Computed values

formula	space group	method	result
Br₄HgLiNa	Imma, #74	r2SCAN+rVV10	distance to the convex hull 34 meV atom⁻¹; cohesive energy (E_coh) 2.55 eV per atom; mass per unit volume 4.72 g cm⁻³; E_form (SOC) -1.205 eV per atom
MgTe₂(110) [Pa3̄]/Rb₂SnCl₆(110) [Fm3̄m] junction, lattice match 2	-	r2SCAN+rVV10	work per unit area to separate the interface into two free surfaces 0.267 J/m^2; minimum atom–atom distance between film and substrate 2.32 Å; potential step due to the interface dipole -0.381 eV
AlPS4	I222	r2SCAN and r2SCAN+rVV10	optical dielectric constant 4.00; vibrational part of the static dielectric constant 1.19; n 2.00; optical anisotropy Δn 0.316; sub-gap reflectivity R 0.111; clamped-ion polarisability 17.5 Å³ per formula unit
Fe₄GaV	C2/m, #12	r2SCAN+SOC	μ_orb of V (spins ∥ b) -0.030 μB